- As$_{3}$GeRh$_{4}$Sr$_{2}$ (P$\bar{4}$m2): DFT-r2SCAN elastic constant C$_{11}$ 175 GPa, elastic constant C$_{12}$ 79.0 GPa, elastic constant C$_{13}$ 102 GPa, elastic constant C$_{33}$ 173 GPa, elastic constant C$_{44}$ 60.0 GPa, elastic constant C$_{66}$ 31.9 GPa
- Hf$_{2}$IrRu (Cmcm): DFT-r2SCAN elastic constant C$_{11}$ 319 GPa, elastic constant C$_{12}$ 122 GPa, elastic constant C$_{13}$ 153 GPa, elastic constant C$_{22}$ 327 GPa, elastic constant C$_{23}$ 180 GPa, elastic constant C$_{33}$ 321 GPa
- Al$_{3}$AuNi$_{2}$Zr$_{3}$ (P$\bar{6}$2m): DFT-r2SCAN elastic constant C$_{11}$ 224 GPa, elastic constant C$_{12}$ 81.6 GPa, elastic constant C$_{13}$ 120 GPa, elastic constant C$_{33}$ 206 GPa, elastic constant C$_{44}$ 89.5 GPa
- Nb$_{2}$RhTa (Ama2): DFT-r2SCAN elastic constant C$_{44}$ 158 GPa, elastic constant C$_{55}$ 77.1 GPa, elastic constant C$_{66}$ 77.2 GPa
- cubic perovskite AlO$_{3}$Pr: DFT-r2SCAN elastic constant C$_{11}$ 379 GPa, elastic constant C$_{12}$ 136 GPa, elastic constant C$_{44}$ 177 GPa
- Ba$_{4}$InNbO$_{8}$ (Cmmm): DFT-r2SCAN elastic constant C$_{44}$ 43.0 GPa, elastic constant C$_{55}$ 64.6 GPa, elastic constant C$_{66}$ 45.1 GPa
- C$_{3}$Hf$_{2}$Mo$_{2}$ (C2/m): DFT-r2SCAN elastic constant C$_{46}$ -14.0 GPa
- PdY (Pnma): DFT-r2SCAN elastic constant C$_{11}$ 107 GPa, elastic constant C$_{12}$ 77.5 GPa, elastic constant C$_{13}$ 62.2 GPa, elastic constant C$_{22}$ 126 GPa, elastic constant C$_{23}$ 87.5 GPa, elastic constant C$_{33}$ 131 GPa